Cu3Au-type Ni3Sn by DFT-PBEsol (remark: doubtful: two programs disagree under PBEsol) → isotropically averaged Drude plasma energy 1.616 eV